Calculated properties

Co4Hf4Si7 (I4/mmm) / GGA-PBEsol / unit cell volume (60 atoms) 809.5 Å³ / volume per atom 13.49 Å³
Ta3Ni2 (I4/mmm) / r²SCAN / unit cell volume (10 atoms) 150.6 Å³
In2PAs (P-4m2, No. 115) / GGA-PBEsol / unit cell volume 107.1 Å³ / number of atoms in the cell 4 / volume per atom 26.78 Å³
ZrTa3C3Si (R3m) / r²SCAN / cell volume (hexagonal axes, 24 atoms) 312.7 Å³ / volume per atom 13.03 Å³
Ag4CuAl5 (P4/mmm, No. 123) / r²SCAN / unit cell volume 157.6 Å³ / number of formula units Z 1
ThPSe (P21/c, No. 14) / r²SCAN+rVV10 / volume of the unit cell (12 atoms) 284.6 Å³ / volume per atom 23.72 Å³
Sr3Li2Fe2O5Se2 (I4/mmm) / GGA-PBEsol / unit cell volume 413.1 Å³ / number of atoms in the cell 28
LaZnGe2Si (I4mm, No. 107) / r²SCAN+SOC / cell volume 202.1 Å³ / number of atoms in the cell 10 / volume per atom 20.21 Å³
Ti6Rh5Au (Immm) / r²SCAN / unit-cell volume 360.7 Å³ / number of formula units Z 2
Nb5Ge (P2/m) / PET-MAD-S 1.6 (machine-learned potential) / conventional cell volume 105.1 Å³ / number of atoms in the cell 6 / volume per atom 17.51 Å³
CaPdAs2 (Cmcm, No. 63) / r²SCAN / volume of the conventional unit cell (16 atoms) 337.8 Å³
Dy3BiO3 (C2/m, No. 12) / r²SCAN+rVV10 / conventional cell volume 519.1 Å³ / number of atoms in the cell 28
SnSi3O8 (P-4) / GGA-PBEsol / unit cell volume 195.2 Å³ / number of formula units Z 1
MgSnO3 (Cmcm) / r²SCAN+rVV10 / unit cell volume 214.0 Å³ / number of atoms in the cell 20
La2Ag3Al4Ge (P-4m2, No. 115) / GGA-PBEsol / unit-cell volume (10 atoms) 205.4 Å³
Na3ClBr2 (P-3m1, No. 164) / r²SCAN / unit cell volume (6 atoms) 149.1 Å³
Sr4Ca2SnGeTe8 (C2/m, No. 12) / HSE / cell volume 1100 Å³ / number of atoms in the cell 32
Sr3CaCu2 (C2/m) / r²SCAN / cell volume V 878.2 Å³ / number of atoms in the cell 24
A-type Y2O3 (P-3m1) / GGA-PBEsol / conventional cell volume 66.25 Å³ / number of formula units Z 1
cubic perovskite CsMgF3 / r²SCAN0 / cell volume 72.50 Å³ / number of atoms in the cell 5
cubic SnTe / AM05 / cell volume V 255.2 Å³ / number of atoms in the cell 8 / volume per atom 31.90 Å³
NaVO3 (Cc, No. 9) / r²SCAN / conventional cell volume 219.8 Å³ / number of formula units Z 4 / volume per atom 10.99 Å³
Mo2AuC (R3m, No. 160) / optPBE-vdW / cell volume V (hexagonal axes) 170.1 Å³ / number of formula units Z 3
Ca3NiIn3Sn2 (P-62m) / r²SCAN / unit cell volume (9 atoms) 222.6 Å³
Y4Zn4AlPb (P4/m, No. 83) / r²SCAN / cell volume (Z = 1) 223.9 Å³ / volume per atom 22.39 Å³
Ti2ZnAl (P4/mmm, No. 123) / SevenNet-0 (machine-learned potential) / unit cell volume (Z = 1) 62.55 Å³ / volume per atom 15.64 Å³
Sr2ZnHg2Al (P-6m2, No. 187) / PET-MAD-S 1.6 (machine-learned potential) / unit-cell volume (6 atoms) 162.4 Å³
BaNi2S4 (P21/m, No. 11) / r²SCAN / volume of the unit cell (14 atoms) 285.0 Å³ / volume per atom 20.36 Å³
Ni3Cu2Zn2 (C2/m, No. 12) / r²SCAN / unit cell volume (Z = 2) 159.9 Å³ / volume per atom 11.42 Å³
Ag4CuF6 (P4/mnc) / r²SCAN+U / unit cell volume (Z = 2) 301.0 Å³
KAg2PS4 (I-42m, No. 121) / PBE0 / cell volume V 370.2 Å³ / number of atoms in the cell 16 / volume per atom 23.14 Å³
TaNb6In (Pm-3, No. 200) / r²SCAN / volume of the conventional unit cell (8 atoms) 147.9 Å³ / volume per atom 18.49 Å³